Computed values

C$_2$TeY$_2$ (C2/c) by DFT (r2SCAN) => EFG tensor eigenvalue V$_{zz}$ for Y -8.69 ×10²¹ V/m², yttrium electric field gradient (EFG) asymmetry parameter 0.28, EFG tensor eigenvalue V$_{zz}$ for C -4.90 ×10²¹ V/m², carbon electric field gradient (EFG) asymmetry parameter 0.23, EFG tensor eigenvalue V$_{zz}$ for Te 7.00 ×10²¹ V/m², tellurium electric field gradient (EFG) asymmetry parameter 0.20
Al$_4$CO$_2$S$_2$ (Cmc2$_1$) by hybrid DFT (HSE06) (remark: doubtful: the cell and its end members may not have kept one structure) => alloy formation enthalpy from the Cmc21 parent compounds Al$_4$CO$_4$ and Al$_4$CS$_4$ 114.7 meV per atom
ScHfPdCu (F-43m) by DFT (r2SCAN) => reflectance trough wavelength 410 nm, dip reflectance 26 %
ordered GeSe$_{0.875}$S$_{0.125}$ (P-1), Ge vacancy (V$_{\mathrm{Ge}}$), Wyck. 2i, x/a = 0.33, y/b = 0.73, z/c = 0.63 by r²SCAN+rVV10 with HSE06 band edges => acceptor level (0/-) above E$_v$ 0.04 eV, acceptor level (0/-) below E$_c$ 1.37 eV, double acceptor level (-/2-) above E$_v$ 0.18 eV, double acceptor level (-/2-) below E$_c$ 1.23 eV
AlF$_6$Fe (R-3) by r²SCAN+U => EFG tensor eigenvalue V$_{zz}$ for Fe -0.42 ×10²¹ V/m², iron electric field gradient (EFG) asymmetry parameter 0.00, EFG tensor eigenvalue V$_{zz}$ for Al -0.082 ×10²¹ V/m², aluminum electric field gradient (EFG) asymmetry parameter 0.00, magnitude of C$_Q$(Al) 0.292 MHz, highest nuclear quadrupole resonance frequency of aluminum 0.087 MHz
L12 Ni3Ge (Pm-3m), -4.5% biaxial strain in the (111) plane by DFT (r2SCAN) => frequency of the lowest Γ-point optical mode (negative values denote imaginary frequencies) 154.9 cm-1
CaGd$_2$Te$_4$ (P2/m) by DFT (r2SCAN) => largest local moment 7.03 μB, net magnetization 0.00 T, energy change from FM to the most stable non-FM ordering -1 meV per magnetic atom
ordered Nb$_3$W$_{0.5}$Mo$_{0.5}$ (Amm2) by DFT (r2SCAN) => imaginary part of the interband dielectric function at 0.5 eV 65, imaginary part of the interband dielectric function at 0.75 eV 23, imaginary part of the interband dielectric function at 1 eV 17, imaginary part of the interband dielectric function at 1.25 eV 18, imaginary part of the interband dielectric function at 1.5 eV 20, imaginary part of the interband dielectric function at 2 eV 21
amorphous Hf$_{0.7}$Si$_{0.3}$O$_x$N$_y$ (N/(N+O) = 0.5) by r²SCAN+rVV10 (remark: a learned potential made the glass) => Cahill-Pohl lower limit to the thermal conductivity at 300 K 0.97 W/m-K, high-temperature minimum thermal conductivity (Cahill model) 1.1 W/m-K, longitudinal elastic wave speed 5.09 km/s, shear wave velocity 2.72 km/s
Al$_3$Ca$_3$CuSi$_2$ (P-62m) by OFR2 => volume 19.6 Å³/atom
Sn3As4 (C2/m) by r²SCAN+rVV10 => formation enthalpy -0.01 eV atom⁻¹
LiB6C (Amm2) by DD-r²SCANH => E$_g$^dir − E$_g$ (DD-r2SCANH) 0.21 eV
Mg$_6$O$_8$Sn (Fm-3m) by hybrid DFT (HSE06) => electronic contribution to the dielectric constant 3.03, refractive index 1.74, birefringence 0.000, reflectivity below the band gap 0.073, electronic part of the polarisability (α$_{el}$) 15.0 Å³ per formula unit
AuNiSr$_4$ (C2/c) by DFT (r2SCAN) => ρλ product along the least favorable axis 41.2 ×10⁻¹⁶ Ω m²
In$_5$Pd$_7$ (Immm) by DFT (r2SCAN) => formation enthalpy -0.55 eV atom⁻¹
BiCu2O4 (I41/a) by DFT (r2SCAN) => computed bandgap 0.28 eV